Calculated properties

Calculations on In8Ga16AsN23 [Pm] with HSE06 hybrid DFT yield a total magnetic moment of 0.00 μB per formula unit.